DFT results

| Formula | Symmetry | Functional | Vibrational entropy (50 K) [J/(mol K)] | Vibrational entropy (100 K) [J/(mol K)] | Vibrational entropy (200 K) [J/(mol K)] | Vibrational entropy (298 K) [J/(mol K)] | Vibrational entropy (600 K) [J/(mol K)] | Vibrational entropy (1000 K) [J/(mol K)] | measured |
|---|---|---|---|---|---|---|---|---|---|
| orthorhombic SrGaO4B | Pccn | r²SCAN | 11.9 | 39.9 | 92.4 | 135.8 | 231.7 | 312.9 | - |
| cubic Ir3Ba2O9 | I23 | r²SCAN | 29 | 88 | 203 | 300 | 511 | 682 | - |
| Sr6CaSn(BO3)6 | R-3 | r²SCAN | 45 | 166 | 410 | 608 | 1043 | 1411 | - |
| D019 AlTi3 | - | r²SCAN | 3.2 | 21.2 | 65.2 | 98.8 | 164.8 | 214.8 | - |
| orthorhombic OsGd3O7 | Amm2 | r²SCAN | 26 | 77 | 176 | 256 | 426 | 561 | - |
| orthorhombic Pd4Ca3Ge4 | Immm | r²SCAN | 52 | 155 | 311 | 414 | 602 | 740 | - |
| tetragonal RhInMgO4 | P4_122 | r²SCAN | 6.3 | 25.9 | 74.9 | 120.4 | 224.7 | 309.4 | - |
| tetragonal Zr3Ge | P4_2/n | r²SCAN | 12.0 | 45.6 | 100.8 | 138.0 | 206.0 | 256.4 | - |
| triclinic NiCaP2O7 | P-1 | r2SCAN+U | 10 | 41 | 114 | 178 | 327 | 453 | - |
| hexagonal Ga2Mn3Tb3Si | P-62m | r²SCAN | 36.0 | 117.9 | 245.7 | 328.5 | 482.4 | 595.8 | - |
| hexagonal AlCsF4 | P-62m | r²SCAN | 20.4 | 52.2 | 109.2 | 154.2 | 247.2 | 321.0 | - |
| monoclinic KBPO4F | Cc | r²SCAN | 12.0 | 39.2 | 91.2 | 134.4 | 236.8 | 328.0 | - |
| rhombohedral MgK4Br6 | R-3c | r2SCAN+rVV10 | 87 | 216 | 385 | 491 | 680 | 820 | - |
| triclinic MgCaP2O7 | P-1 | r²SCAN | 9 | 38 | 109 | 173 | 319 | 446 | - |
| monoclinic AuSr2P | P2_1/m | r2SCAN+rVV10 | 28.4 | 72.0 | 132.0 | 170.0 | 238.4 | 289.2 | - |
| hexagonal AgI | P6_3mc | r2SCAN+rVV10 | 28.6 | 56.2 | 88.6 | 108.2 | 142.8 | 168.2 | AgI (phase not stated): standard entropy 115.5 J/(mol K) (298 K) |
| rhombohedral Mn3TeO6 | R-3 | r2SCAN+U | 11 | 47 | 131 | 202 | 353 | 475 | - |
| tetragonal InNi2Ti2Sb | I-42d | r²SCAN | 11.4 | 48.0 | 122.4 | 175.2 | 275.4 | 351.0 | - |
| monoclinic DySCl | P2_1/c | r²SCAN | 12.0 | 35.4 | 74.4 | 101.4 | 151.8 | 189.6 | - |
| trigonal VBr2 | P-3m1 | r2SCAN+U+rVV10 | 13.5 | 40.5 | 82.2 | 109.8 | 160.8 | 198.9 | - |
| tetragonal Zn4Dy8Ba5O21 | I4/m | r²SCAN | 80 | 277 | 657 | 954 | 1558 | 2029 | - |
| rhombohedral Sr2OCN2 | R-3m | r²SCAN | 12.0 | 41.4 | 98.4 | 141.6 | 228.0 | 298.2 | - |
| orthorhombic CuErS2 | Pnma | r²SCAN | 18.0 | 50.0 | 101.2 | 136.8 | 203.6 | 254.0 | - |
| tetragonal BiGaCo2Nb2 | I-42d | r²SCAN | 12.6 | 51.0 | 125.4 | 178.8 | 279.0 | 354.6 | - |
| rhombohedral SnP2Se3S3 | R3 | r2SCAN+rVV10 | 37.8 | 101.7 | 205.2 | 279.9 | 426.6 | 538.2 | - |
| orthorhombic MgBa2As2 | Cmc2_1 | r2SCAN+rVV10 | 30.0 | 81.5 | 154.5 | 201.5 | 287.0 | 350.0 | - |
| ZrHfO4 | P2_1 | r²SCAN | 5.4 | 23.4 | 67.2 | 107.4 | 196.8 | 269.4 | - |
| NASICON-type CdZr4P6O24 | - | r²SCAN | 52 | 172 | 413 | 616 | 1085 | 1491 | - |
| rhombohedral AlGaO3 | R32 | r²SCAN | 1.5 | 9.5 | 37.0 | 66.5 | 137.0 | 196.5 | - |
| scheelite-type VGdO4 | - | r²SCAN | 7.2 | 29.4 | 77.4 | 117.6 | 205.2 | 277.8 | - |
| MgZn4Te5 | P3m1 | r2SCAN+rVV10 | 70 | 169 | 313 | 406 | 576 | 703 | - |
| rhombohedral MoZnCa2O6 | R3 | r²SCAN | 12 | 51 | 137 | 209 | 361 | 483 | - |